DFT results

r2SCAN run on Ca1 N2 Zr1 (R-3m, #166), T/K = 300 finished: median free path (heat carriers) = 21 nm, median speed (heat carriers) = 4.2 km/s, median lifetime (heat carriers) = 4.5 ps
r2SCAN run on Ca3 Gd4 Na1 Nb1 O28 Ta4 Ti3 (P2/m, #10) finished: shear modulus = 105 GPa, Young's modulus = 262 GPa
r2SCAN run on Fe1 Hf4 Ir3 (I4/mmm, #139) (remark: doubtful) finished: lowest optical phonon at the zone centre (negative if imaginary) = 52.85 cm⁻¹
r²SCAN+rVV10 run on LiBr (100)/SiGe (110) stack finished: work of separation = 0.348 J/m², shortest distance across = 2.47 Å, interface dipole = -1.08 eV
r²SCAN+rVV10 run on Ba6 Pt2 Si1 (P-3m1, #164) finished: density = 4.89 g/cm³, energy above competing phases = 123 meV/atom, cohesive energy = 3.87 eV/atom, states at Fermi level = 0.45 per eV per atom
r²SCAN shifted to the HSE06 gap run on As4 Cd1 Ge2 Zn1 (I-4, #82) finished: refractive index at 589 nm (across c) = 4.61, refractive index at 589 nm (along c) = 4.59
r2SCAN run on Cu6IrO8Br (Fm-3m) finished: energy above hull = 0.0 meV/atom, cohesive energy = 4.18 eV/atom, density = 6.96 g/cm³, formation energy with spin-orbit coupling = -0.780 eV/atom
PBEsol run on β-cristobalite SiO2 (I-42d) finished: bulk modulus = 22 GPa; vs measured: SiO2 (amorphous, fused silica): bulk modulus = 37 GPa (approximate value)
r²SCAN+rVV10 run on Pnma YScO3(100) on Pnma YFeO3(100) finished: work of separation = 3.15 J/m², shortest distance across = 2.03 Å, interface dipole = -0.310 eV
r²SCAN+rVV10 run on Al1 Bi1 Se3 (Ama2, #40) (remark: elastically unstable) finished: elastic constant (C11) = 71.6 GPa, elastic constant (C12) = 13.6 GPa, elastic constant (C13) = 18.0 GPa, elastic constant (C22) = 27.0 GPa, elastic constant (C23) = 12.0 GPa, elastic constant (C33) = 45.9 GPa
r2SCAN run on Fe3 Ru1 Sc2 (R-3m, #166) (remark: metallic, and in good metals electrons carry most of the heat) finished: bulk over shear modulus = 1.95, longitudinal sound speed = 5.86 km/s, transverse sound speed = 3.23 km/s, mean sound speed = 3.60 km/s, Debye temperature = 433 K, minimum lattice thermal conductivity = 1.1 W/(m K)
r²SCAN+rVV10 run on H3 S2 Tl1 (P-1, #2) finished: formation energy = -0.21 eV/atom
r2SCAN run on NiAs-type MgTe finished: density = 4.79 g/cm³, cohesive energy = 2.99 eV/atom; vs measured: MgTe (phase not stated): cohesive energy = 2.86 eV per atom (heats of formation); MgTe (wurtzite, P63mc): density = 3.85 g/cm³
r2SCAN run on Al1 Rh1 Ru1 Sc1 (Pmmm, #47) finished: absorption of a small sphere in water (400 to 700 nm) = 14 μm²/μm³, absorption of a small sphere in water (700 to 1350 nm) = 9.5 μm²/μm³
r2SCAN run on L21 Pd2HfAl, (1 1 1) surface plane, outermost layer a half-occupied layer of Al, subsurface Pd finished: surface energy = 1.73 J/m2
r²SCAN+rVV10 run on amorphous 90HfO2–10TiO2 (mol%) (remark: a learned potential made the glass) finished: density = 8.976 g/cm³, Young's modulus = 148.337 GPa, mean coordination of the cations = 6.310, mean bond length = 2.086 Å, formation energy = -3.689 eV/atom